crystal, symmetry, functional, lattice thermal conductivity along the most conductive direction at 300 K from the Boltzmann transport equation with HSE06 [W m-1 K-1]
Na2MgGeO4, "Pc, monoclinic", HSE06, 8.79